{"formula": "CrHf3N3", "sg": "P4/mmm", "case": "double counting: following, bands: pbesol, kelvin: 600", "xc": "PBEsol+DMFT at 600 K", "minimum of the magnetic-ion character at the VBM and at the CBM (DMFT, 0 if gapless or if the gap is set by a wide band) [%]": 0.00}
{"formula": "Hf3ZrO8", "sg": "I-42m", "xc": "SevenNet-l3i5 (machine-learned potential)", "excess enthalpy over a mechanical mixture of P42/nmc HfO2 and P42/nmc ZrO2 [meV per atom]": 1.193}
{"formula": "K2Co(H2P2O7)2·2H2O", "sg": "P-1", "case": "for T = 300 K", "xc": "r2SCAN+U", "cubic-to-harmonic force ratio in percent at classical thermal displacements": 16}
{"formula": "Ga5SeS4", "sg": "Immm", "xc": "r²SCAN", "DOS within ~0.2 eV of EF [states/eV per atom]": 0.392}
{"formula": "Mg2TeS4", "sg": "Fdd2", "xc": "r²SCAN", "EFG Vzz (Mg) [×10²¹ V/m²]": 0.64, "asymmetry parameter η of the Mg EFG tensor": 0.67, "magnitude of the Mg quadrupole coupling constant [MHz]": 3.06, "highest-frequency Mg NQR line [MHz]": 0.855, "EFG Vzz (Te) [×10²¹ V/m²]": -9.55, "asymmetry parameter η of the Te EFG tensor": 0.87}
{"formula": "SrMg2Zn2", "sg": "I4/mmm", "xc": "LDA", "DOS within ~0.2 eV of EF [states/eV per atom]": 0.611}
{"formula": "C8H7BrN4", "sg": "Pca21", "xc": "r2SCAN+rVV10", "m*_DOS (electrons) [mₑ]": 4.8, "effective DOS Nc (T = 300 K) [cm^-3]": 2.7e+20, "spacing of the two lowest CBs [eV]": 0.00, "effective mass of a hole (m*h) [mₑ]": 7.7, "hole DOS effective mass [mₑ]": 11, "effective DOS Nv (T = 300 K) [cm^-3]": 9.3e+20}
{"formula": "PtSeS", "sg": "C2/m", "xc": "r2SCAN+rVV10", "mean Bader effective charge QB of Pt [e]": 0.36, "mean Bader effective charge QB of Se [e]": -0.06, "mean Bader effective charge QB of S [e]": -0.30}